Au₃Sn₄ in C2/m, #12
functional: r²SCAN
real relative permittivity (n² − k²) at 633 nm: -23
imaginary part of the dielectric function at 633 nm: 26

Bi₄Rh₂Sr₃ in C2/m, #12
functional: r2SCAN+rVV10
real relative permittivity (n² − k²) at 633 nm: 1.0
imaginary part of the dielectric function at 633 nm: 13

BGa₈Ir₄ in I4₁/acd, #142
functional: r²SCAN
real relative permittivity (n² − k²) at 633 nm: 20
imaginary part of the dielectric function at 633 nm: 16

BiCoO₆Pt in P3̄1c, #163
functional: r2SCAN+U
real relative permittivity (n² − k²) at 633 nm: 2.1
imaginary part of the dielectric function at 633 nm: 2.9